SnO$_{5}$S [C2/c] / r²SCAN / elastic tensor component C$_{44}$ 17.3 GPa / elastic tensor component C$_{55}$ 74.0 GPa / elastic tensor component C$_{66}$ 24.2 GPa / elastic tensor component C$_{15}$ 16.1 GPa / elastic tensor component C$_{25}$ 22.4 GPa / elastic tensor component C$_{35}$ -30.6 GPa
Tl(0001) on WC-ended W2C(110) (ζ-Fe2N structure) / r²SCAN+rVV10 / work of separation W$_{sep}$ 1.67 J m-2 / adhesion energy W$_{ad}$ (capped at twice the metal's surface energy) 0.94 J m-2 / angle of contact 0 deg / interface distance d$_{int}$ 1.98 Å
MgF$_{2}$ [P4$_{2}$/mnm], temperature: 300, grain: 20 / Boltzmann equation in PET-MAD, on a structure that the potential relaxed and DFT didn't / directionally averaged lattice contribution to the thermal conductivity at 300 K (MLFF + BTE) 22.71 W/m·K / lattice thermal conductivity (LTC) along the highest-LTC direction, MLFF-based BTE, 300 K 29.85 W/m·K / lattice thermal conductivity along the least conductive direction at 300 K (BTE, machine-learned potential) 19.15 W/m·K / κ$_{L}$ anisotropy (max/min) at 300 K from the phonon BTE with an ML potential 1.56 / MLIP-BTE average κ$_{lat}$ at 300 K with no isotope scattering 23.07 W/m·K / mean frequency-normalised phonon linewidth at 300 K from MLIP-based Boltzmann transport 1.15 %; vs lab value: thermal conductivity 15 W/(m K) (293 K)
C$_{30}$H$_{26}$Co$_{3}$O$_{16}$ [P$\bar{1}$] / r²SCAN+rVV10 / distance to the convex hull 168 meV/atom / atomisation energy per atom 5.19 eV per atom / mass density 1.81 g/cm^3
YLaS$_{3}$ [Pnma], 300 K / r²SCAN+rVV10 / upper cut-off frequency enclosing 50% of the integrated spectral thermal conductivity κ(ω) for 100 nm grains 56 cm-1 / upper cut-off frequency enclosing 90% of the integrated spectral thermal conductivity κ(ω) for 100 nm grains 182 cm-1
SnIn$_{2}$Zr$_{5}$ [I4/mcm], lead incorporated on the indium sublattice, on 1 of 8 sublattice sites / HSE06 / density of states N(E) averaged over approximately E$_{F}$ ± 0.4 eV 0.796 states/eV per atom
AlAs(110) (F$\bar{4}$3m)/CdTe(110) (F$\bar{4}$3m) junction / r²SCAN+rVV10 / work of separation W$_{sep}$ 0.483 J m-2 / shortest film–substrate distance 2.58 Å / dipole-induced potential shift at the interface 0.132 eV
β-Si$_{3}$N$_{4}$ [P6$_{3}$/m], complex formed by carbon incorporated on the silicon sublattice and aluminum incorporated on the silicon sublattice / HSE06 / μ$_{spin}$(q = 0) 1 Bohr magnetons / μ$_{spin}$(q = -1) 0 Bohr magnetons / μ$_{spin}$(q = -2) 1 Bohr magnetons / μ$_{spin}$(q = -3) 0 Bohr magnetons
GaInZnO$_{4}$ [R3m], nitrogen incorporated on the oxygen sublattice, Wyck. 3a, frac. coords. 0 0 0.1, most defect-favoring growth limit / r²SCAN with HSE06 band edges / formation energy (charge +1, Fermi level at VBM) 1.55 eV / formation energy (charge 0, Fermi level at VBM) 2.06 eV / formation energy (charge -1, Fermi level at VBM) 4.45 eV
6H-perovskite Ru$_{2}$GdBa$_{3}$O$_{9}$ / r²SCAN / Ru 4d orbital occupancy per atom 5.7 / centre of gravity of the occupied Ru 4d states with respect to the top of the valence band -4.33 eV / O 2p orbital occupancy per atom 5.0 / centre of gravity of the occupied O 2p states with respect to the top of the valence band -3.34 eV
ordered CaMg$_{0.5}$Zn$_{0.5}$Bi$_{2}$ [I$\bar{4}$m2] / r²SCAN+rVV10 / free-carrier plasma energy without interband screening 4.30 eV / minimum unscreened plasma energy over polarizations 0.73 eV / energy of the lowest-lying plasmon 13.18 eV / solar absorptance at zero transmittance 48 % / visible light transmittance of a 10 nm film 29 % / bandwidth of hyperbolic dispersion 1.08 eV
Tl2TiSi3O9 [P63/m] / r²SCAN / distance to the convex hull 0.0 meV/atom / atomisation energy per atom 5.90 eV per atom / mass density 5.58 g/cm^3 / formation enthalpy with spin-orbit coupling -2.651 eV per atom
BiLaO$_{4}$ [C2/c] / HSE06 / calculated smallest valence-to-conduction band separation at the same k-point 2.48 eV
Li$_{2}$K$_{3}$IO$_{6}$ [C2/m] / r²SCAN / electron effective mass m$_{e}$* at 8° from the (001) normal 0.53 m0 / effective electron mass in the b direction 0.55 m0 / electron effective mass m$_{e}$* at 8° from a 0.67 m0
Ge2MoO6 [C2/c] / r²SCAN+U / net magnetization 0.22 μB/atom
C6H5ClN2 [P-1] / r²SCAN+D3(BJ) / ΔE$_{f}$ -0.08 eV per atom
ordered Hf$_{0.875}$Zr$_{0.125}$O$_{2}$ [P$\bar{1}$], missing oxygen atom, Wyckoff position 2i (0.24, 0.95, 0.36), at the chemical potential limit that most favours the defect / r²SCAN with HSE06 band edges (remark: further charges may be stable) / formation energy (charge +2, Fermi level at VBM) -6.16 eV / formation energy (charge +1, Fermi level at VBM) -2.73 eV / formation energy (charge 0, Fermi level at VBM) 1.31 eV
NaBH$_{4}$ [P4$_{2}$/nmc] / RPBE (remark: in the model cell's axes, which needn't be the real crystal's) / elastic stiffness c11 27.3 GPa / elastic stiffness c12 3.1 GPa / elastic stiffness c13 11.6 GPa / elastic stiffness c33 30.2 GPa / elastic stiffness c44 8.3 GPa / elastic stiffness c66 2.4 GPa
Hf$_{3}$Sr$_{5}$F$_{22}$ [P2$_{1}$2$_{1}$2] / r²SCAN / Hf–F nearest-neighbor distance 2.06 Å / Sr–F nearest-neighbor distance 2.35 Å
CuScCsF$_{6}$ [P312] / GGA-PBEsol / ΔE$_{f}$ -2.88 eV per atom
PdScAs [Pnma] / r²SCAN / imaginary part of the interband dielectric function at 3 eV 16 / imaginary part of the interband dielectric function at 5 eV 6.8
I41md NbP(101) on Fm-3m CaSe(100), fit 2 / r²SCAN+rVV10 with HSE06 band edges (remark: this method failed a lab check: a barrier's change between two metals on one substrate) / n-type SBH 0.983 eV / p-type SBH 1.86 eV
Bi$_{2}$Mn$_{2}$Ca [P2$_{1}$/m] / r²SCAN / mean on-site force constant Φ$_{ii}$ of Ca 52 N/m / mean on-site force constant Φ$_{ii}$ of Mn 63 N/m / mean on-site force constant Φ$_{ii}$ of Bi 89 N/m
ordered BeGeAs$_{0.5}$P$_{1.5}$ [C2] / r²SCAN / vib. free energy (50 K) 59 meV/atom / vib. free energy (100 K) 58 meV/atom / vib. free energy (200 K) 48 meV/atom / vib. free energy (298 K) 30 meV/atom / vib. free energy (600 K) -62 meV/atom / vib. free energy (1000 K) -240 meV/atom
MgYRh [Pnma] / SevenNet-0 (machine-learned potential) / bulk modulus B$_{0}$ 78 GPa
ordered SrZr$_{0.75}$Ti$_{0.25}$O$_{3}$ [P$\bar{1}$], missing strontium atom, Wyckoff 2i, at 0.0 0.48 0.74 in direct coordinates / r²SCAN with HSE06 band edges (remark: further charges may be stable) / (2+/0) transition level above the valence band 0.51 eV / (2+/0) transition level below the conduction band 3.72 eV / (0/2-) transition level above the valence band 0.93 eV / (0/2-) transition level below the conduction band 3.31 eV
MgIn2S4 [Imma] / r²SCAN / bulk modulus B$_{0}$ 74 GPa
RbAt [Pm$\bar{3}$m] / r²SCAN+rVV10 / mass density 5.46 g/cm^3
CaSrNI [P$\bar{3}$m1], P3m1 ordering, 50% unlike pairs / PET-OMat-S (machine-learned potential) / energy relative to the ordered P63mc structure 0.849 meV/atom
HfTiO4 [I41/a], interstitial Ti / r²SCAN with HSE06 band edges (remark: further charges may be stable) / unpaired-spin count for q = +4 0.00 / unpaired-spin count for q = +3 1 / unpaired-spin count for q = +2 2 / unpaired-spin count for q = +1 1
BiNi$_{2}$Ba$_{5}$ [I4/mcm] / r²SCAN / largest atom-resolved magnetic moment 0.38 Bohr magnetons / magnetisation μ$_{0M}$ 0.00 T / absolute spin polarisation at the Fermi level 0.00 % / energy advantage of parallel spin alignment over the best alternative arrangement -6 meV per magnetic atom
Ni$_{2}$Cl$_{5}$F$_{3}$ [Cm] / GGA-PBEsol (remark: not the ground state) / average distance from the Ni site to its first coordination shell 2.063 Å